Calculated properties

[r²SCAN] ScIr on AlN(0001): specific interfacial energy = 1.96 J/m2
[r²SCAN] tetragonal BaZnGaGe2 (space group I-4m2): intensity reflection coefficient at 450 nm = 58 %, intensity reflection coefficient at 550 nm = 61 %, intensity reflection coefficient at 633 nm = 58 %, intensity reflection coefficient at 650 nm = 57 %
[r²SCAN] rhombohedral YAlCO (space group R-3m): direction-averaged hole mass m_h (harmonic mean) = 0.408 mₑ
[HSE06] RhIrPt (space group P3m1): computed bandgap = 0.00 eV
[r²SCAN] monoclinic RbLuP2O7 (space group P21/c): stiffness coefficient c46 = -1.6 GPa
[PBEsol] RbLiIrF6 (space group P312): elastic stiffness coefficient c44 = 12.98 GPa, highest spin magnetic moment among all atomic sites = 0.557 Bohr magnetons, Poisson's ratio (Voigt–Reuss–Hill average) = 0.330, polycrystalline longitudinal sound velocity = 2.993 km/s, shear sound speed (polycrystalline) = 1.508 km/s, Debye temperature from elastic wave velocities = 197.6 K
[r2SCAN+U] NaMnAlO3 (space group R3m): crystallographic density D_x = 4.08 g/cm3, energy relative to competing phases = 92 meV/atom
[r2SCAN+rVV10] orthorhombic (NH4)2PO3F (space group Pna21): crystallographic density D_x = 1.69 g/cm3
[r2SCAN+rVV10] Fm-3m MgO(100) on P63/m LaBr3(10-11): separation work = 0.20 J/m2, smallest cross-interface atomic separation = 3.04 Å, interface dipole barrier = -0.04 eV
[r2SCAN+rVV10 with HSE06 band edges] P-4m2 AlInAs2(001) [zincblende (100)] contacted by Fm-3m Pt(100) (remark: this method failed a lab check: a barrier's change between two metals on one substrate): E_c − E_F at the interface = 0.531 eV, E_F − E_v at the interface = 0.867 eV
[r²SCAN] orthorhombic AgB3O5 (space group Pna21): stiffness coefficient c44 = 55.6 GPa, stiffness coefficient c55 = 64.6 GPa, stiffness coefficient c66 = 80.1 GPa
[r2SCAN+rVV10 with HSE06 band edges] C2/c Y2SiO5(20-1) contacted by Pm-3m Ni3Si(100) (remark: this method failed a lab check: a barrier's change between two metals on one substrate): E_c − E_F at the interface = 2.74 eV, E_F − E_v at the interface = 3.82 eV
[r2SCAN+U] monoclinic Tb2NiMnO6 (space group P21/c), for T = 300 K: single-grain lattice thermal conductivity κ_l (a axis, 100 nm grain) = 4.2 W m⁻¹ K⁻¹, lattice thermal conductivity along the b axis within a single 100 nm grain = 4.2 W m⁻¹ K⁻¹, lattice contribution to the thermal conductivity along c within one grain of size 100 nm = 4.4 W m⁻¹ K⁻¹
[HSE06] Sc3Sb2Se (space group Immm), -2.4% uniaxial strain along [100]: average volume per atom = 23.3 Å^3/atom
[r²SCAN] trigonal Sc3NS2 (space group P-3m1): Sc 3d projected DOS at the Fermi level (states/eV per Sc atom) = 0.63, N 2p projected DOS at the Fermi level (states/eV per N atom) = 0.077, S 3p projected DOS at the Fermi level (states/eV per S atom) = 0.067
[r²SCAN] Ba3LaRu2O9 (space group P63/mmc), (0001) surface, ending in half a plane of La over 3 O: outward shift δz of outer La atoms with respect to mid-slab = -0.16 Å
[r2SCAN+D3(BJ)-ATM] trigonal ordered In0.25Al0.75P0.25As0.75 (space group P3m1), point defect Va_As[0] (site 4 of 6), 48-atom simulation cell (remark: doubtful): cell spin magnetic moment = 0.333 Bohr magnetons, highest spin magnetic moment among all atomic sites = 0.044 Bohr magnetons
[r2SCAN shifted to the HSE06 gap] tetragonal Fr2RaAm2O7 (space group I4/mmm): computed E_onset − E_g = 0.04 eV, direct optical absorption onset E_onset at 10 μm⁻¹ = 3.74 eV, 589 nm absorption coefficient due to k-conserving transitions = 0.00 per μm, ideal solar cell efficiency η (thickness L = 0.5 μm, direct absorption) = 7.1 %
[r²SCAN] monoclinic Rb3Na2IrO6 (space group C2/m): plasma energy = 0.91 eV, square root of the mean-square Fermi velocity = 0.95 ×10⁵ m/s, product of resistivity and mean free path = 60.4 ×10⁻¹⁶ Ω m², ω_p,min = 0.69 eV, maximum plasma frequency = 1.11 eV, ρ × λ (best axis) = 42.6 ×10⁻¹⁶ Ω m²
[r²SCAN] monoclinic Na2MgSn2S6 (space group C2/m): electron effective mass along [100] = 0.49 mₑ, conduction-band effective mass along b = 0.96 mₑ, m_e* (⊥ ab) = 1.2 mₑ
[PBE0] bixbyite diindium trioxide (space group Ia-3), nearest-neighbor C_O–W_In pair (remark: C_O–W_In(+7) has rearranged away from the named sites; the host may rearrange around C_O–W_In(+7); C_O–W_In(+7) may not be converged; the host may rearrange around C_O(+4); a level of C_O–W_In may be missing): pairing energy for C_O[4+] + W_In[3+] ⇌ (C_O-W_In)[7+] (isolated defects minus complex) = -3.87 eV
[r²SCAN] trigonal Co7Ni2 (space group P-31m), (0001) slab, slab thickness = 12.0 Å: DOS near E_F (about ±0.2 eV) = 0.860 states/eV per atom, spin polarization P close to the Fermi level = -68.25 %, highest spin magnetic moment among all atomic sites = 2.018 Bohr magnetons
[r²SCAN] tetragonal La2Pd3AgAl4 (space group P-4m2): La 5d projected DOS at the Fermi level (states/eV per La atom) = 1.12, La 4f projected DOS at the Fermi level (states/eV per La atom) = 0.094, Pd 4d projected DOS at the Fermi level (states/eV per Pd atom) = 0.23, Ag 4d projected DOS at the Fermi level (states/eV per Ag atom) = 0.085, Al 3p projected DOS at the Fermi level (states/eV per Al atom) = 0.77
[r2SCAN+rVV10] trigonal nickel(II) perrhenate (space group P-3m1): lowest optical phonon frequency at Γ (imaginary shown as negative) = -34.99 cm-1
[r2SCAN+rVV10] P4132 Mo3Al2C(100) with a Fm-3m NbC(100) overlayer: separation work = 3.48 J/m2, smallest cross-interface atomic separation = 1.43 Å, contact potential difference Φ(film) − Φ(substrate) = -0.583 eV
[PBEsol] Ni3Cu (space group I4/mmm): average volume per atom = 10.6 Å^3/atom
[r2SCAN with HSE06 band edges] hexagonal SrSnSi3O9 (space group P-6c2), point defect H_i: number of singly occupied orbitals in the +1 charge state = 0.00, number of singly occupied orbitals in the 0 charge state = 1, number of singly occupied orbitals in the -1 charge state = 0.00
[LDA] tetragonal GaAl2P2As (space group I-4m2): computed bandgap = 1.46 eV
[SevenNet-0+D3(BJ) (machine-learned potential)] monoclinic Cs2BaZn2Te4 (space group C2/m): bulk modulus B_0 = 15 GPa
[r2SCAN+rVV10] Fm-3m NiO(100) with a Pm-3m PrHg(100) overlayer: smallest cross-interface atomic separation = 2.34 Å, interface dipole barrier = -0.60 eV
[r2SCAN+rVV10] orthorhombic GeH3BrClF (space group Pnma): direction-averaged hole mass m_h (harmonic mean) = 2.494 mₑ
[r²SCAN] RuAsTe (space group P21/c): n-type DOS effective mass = 1.8 mₑ, conduction-band effective DOS at 300 K = 6.2e+19 cm^-3, energy of the next conduction band above the lowest one = 0.00 eV, m_h = 0.85 mₑ, hole density-of-states effective mass = 0.99 mₑ, N_V (300 K) = 2.5e+19 cm^-3